Calculated properties

Task: estimate the DFT (r2SCAN) result for Ba$_3$FeSbO$_7$ (I4mm).
Answer: bulk elastic modulus 100 GPa

Q: What does DFT (r2SCAN) give for Ba$_2$Si(BF$_4$)$_2$F$_6$ (C2/m)?
A: The ρ is 4.01 g/cm³, the energy relative to the most stable decomposition products is 5 meV/atom and the atomisation energy per atom is 5.40 eV atom⁻¹.

Q: What does r2SCAN+U give for Na$_2$NpSnO$_6$ (P2$_1$/c)?
A: The E$_{hull}$ is 33 meV/atom and the ρ is 6.51 g/cm³.

Q: What does DFT (r2SCAN) give for Sr$_2$Mn$_2$OSe$_2$F$_2$ (I4/mmm)?
A: The absolute value of eQV_zz/h at the manganese nucleus is 63.3 MHz, the max. NQR freq. (Mn) is 19.0 MHz, the EFG tensor eigenvalue V$_{zz}$ for O is -4.64 ×10²¹ V/m², the EFG asymmetry (O) is 0.00, the absolute value of eQV_zz/h at the oxygen nucleus is 2.87 MHz and the max. NQR freq. (O) is 0.862 MHz.

Task: estimate the DFT (r2SCAN) result for Hf$_2$Pt$_9$Sn (P4/mmm).
Answer: interband ε$_2$ at 0.5 eV 11, interband ε$_2$ at 0.75 eV 14, interband ε$_2$ at 1 eV 18, interband ε$_2$ at 1.25 eV 25, interband ε$_2$ at 1.5 eV 39 and interband ε$_2$ at 2 eV 30

Task: estimate the DFT (r2SCAN) result for CaAuAl (P$\bar{6}$2m).
Answer: EFG tensor eigenvalue V$_{zz}$ for Ca -1.07 ×10²¹ V/m², EFG asymmetry (Ca) 0.45, absolute value of eQV_zz/h at the calcium nucleus 1.05 MHz, max. NQR freq. (Ca) 0.221 MHz and EFG tensor eigenvalue V$_{zz}$ for Al -0.55 ×10²¹ V/m²

Q: What does r2SCAN+rVV10 give for the (10$\bar{1}$0) surface plane of Sr$_2$CdO$_3$ (P$\bar{3}$m1) (9.2 Å thick)?
A: The VBM depth below vacuum is 4.08 eV.

Task: estimate the a photodiode's simulation (drift-diffusion, with HSE06's gap and AMSET on r2SCAN's bands) result for Hg$_3$BeS$_4$ (I$\bar{4}$2m).
Answer: bandwidth (BW) as a photodiode 7.19 GHz, bandwidth-efficiency product 7.19 GHz, saturation photocurrent density 473.5 A/cm² and quantum efficiency η at λ = 355 nm 100 %

Q: What does HSEsol give for MoRh (P4/mmm)?
A: The density of electronic states g(E) within roughly 0.4 eV on either side of the Fermi level is 0.417 states/eV per atom and the maximum phonon frequency at Γ (simulation cell) is 245.5 cm⁻¹.

Q: What does hybrid DFT (HSE06) give for Tl$_2$AgZnF$_6$ (I4/mmm)?
A: The magnitude of the largest Ag magnetic moment within atomic spheres is 0.62 μB.

Q: What does DFT (r2SCAN) give for Mg$_3$NiSi$_3$ (C2/m)?
A: The absorption cross section per unit volume of a small sphere in water from 400 to 700 nm is 10 μm²/μm³ and the absorption cross section per unit volume of a small sphere in water from 700 to 1350 nm is 7.3 μm²/μm³.

Task: estimate the r2SCAN+rVV10 result for PtAs$_2$(100) (Pa$\bar{3}$)/Mg$_3$NF$_3$(100) (Pm$\bar{3}$m).
Answer: ideal work of separation 0.69 J m-2, minimum distance across the interface d$_{min}$ 2.00 Å and interface dipole barrier 2.33 eV